At the HSE06 hybrid DFT level, KB₃S₅ (space group P1, #1) shows a cell volume of 192.6 Å³ and a number of formula units Z of 1. According to r²SCAN+SOC, Ta₈Sn (space group I4/mmm, #139) has a cell volume (18 atoms) of 331.7 Å³. At the r²SCAN+rVV10 level, LiTl₂CoCl₆ (space group Fm-3m, #225) shows a cell volume of 882.4 Å³, a number of atoms in the cell of 40 and a volume per atom of 22.06 Å³. According to rev-vdW-DF2, ZrSSe (space group R-3m, #166) has a cell volume (hexagonal axes, 18 atoms) of 435.0 Å³. According to TPSS, B₄P₂NSb (space group P-4m2, #115) has a cell volume (Z = 1) of 93.07 Å³ and a volume per atom of 11.63 Å³. At the r2SCAN meta-GGA level, Ca3Ni6PdB2 (space group R-3m) shows a cell volume (hexagonal axes, Z = 3) of 491.4 Å³ and a volume per atom of 13.65 Å³. At the r2SCAN meta-GGA level, YB2C2 (space group P4/mbm) shows a cell volume (Z = 2) of 101.9 Å³ and a volume per atom of 10.19 Å³. At the DFT (PBEsol) level, CdAg (space group Pm-3m, #221) shows a cell volume of 35.99 Å³ and a number of atoms in the cell of 2. At the r2SCAN meta-GGA level, ThOs₂Al₂B (space group P4/mmm, #123) shows a cell volume (6 atoms) of 98.94 Å³ and a volume per atom of 16.49 Å³. According to PET-OMAD-S (machine-learned potential), MgCd4SSe4 (space group R3m) has a cell volume (hexagonal axes, 30 atoms) of 811.2 Å³. According to r²SCAN+D3(BJ), InBP₂ (space group P3m1, #156) has a cell volume of 71.55 Å³ and a number of atoms in the cell of 4. At the r²SCAN+rVV10 level, LiCuS (space group F-43m, #216) shows a cell volume of 167.2 Å³ and a number of formula units Z of 4.